Computed values

We ran SevenNet-0 (machine-learned potential) on Zn2ZrTiO6 [R3] and found that its unit cell volume (hexagonal axes) is 355.0 Å³ and its number of atoms in the cell is 30. We ran HSE on L12 Ir3Ti [No. 221] and found that its conventional cell volume (Z = 1) is 56.39 Å³ and its volume per atom is 14.10 Å³. When the zirconium platinum selenide ZrPt2Se6 [No. 12] is calculated with HSE06+D3, the cell volume (Z = 2) is 412.4 Å³. When the strontium iron ruthenium oxide Sr2FeRuO6 [No. 225] is calculated with r²SCAN, the conventional cell volume (Z = 4) is 485.5 Å³. We ran GGA-PBEsol on SnPb4S3Se2 [No. 44] and found that its cell volume V (20 atoms) is 528.0 Å³. When cupric chromate (CuCrO4) [No. 2] is calculated with r2SCAN+U+rVV10, the unit cell volume (Z = 2) is 140.6 Å³. When ZnAu2SiS2Se2 [No. 5] is calculated with MACE-MPA-0 (machine-learned potential), the conventional cell volume is 368.1 Å³ and the number of atoms in the cell is 16. When the silver aluminum oxide AgAl3O5 [No. 2] is calculated with r²SCAN, the unit cell volume is 718.6 Å³, the number of formula units Z is 8 and the volume per atom is 9.980 Å³. When zinc-blende CdS [F-43m] is calculated with GGA-PBEsol, the unit cell volume is 198.4 Å³ and the number of formula units Z is 4. We ran GGA-PBEsol on the beryllium zinc sulfide BeZnS2 [No. 115] and found that its unit-cell volume (Z = 1) is 66.43 Å³. When beryllium telluride (BeTe) [No. 186] is calculated with HSE, the volume of the conventional unit cell is 267.8 Å³ and the number of atoms in the cell is 12. When ordered Mg0.5Zn0.5BeSe2 [No. 111] is calculated with PBEsol+U, the volume of the unit cell is 161.7 Å³ and the number of atoms in the cell is 8. When In2ZnGeN4 [No. 7] is calculated with r²SCAN, the conventional cell volume is 213.1 Å³, the number of atoms in the cell is 16 and the volume per atom is 13.32 Å³. We ran PET-MAD-S 1.6 (machine-learned potential) on the indium gold nitride InAuN2 [No. 166] and found that its unit-cell volume (hexagonal axes) is 150.9 Å³ and its number of atoms in the cell is 12. When RbLiMgS2 [I-4m2] is calculated with MACE-MPA-0+D3(BJ) (machine-learned potential), the cell volume V (Z = 2) is 228.6 Å³. We ran GGA-PBEsol on intermetallic CsK2Bi [No. 71] and found that its volume of the unit cell is 329.1 Å³ and its number of atoms in the cell is 8.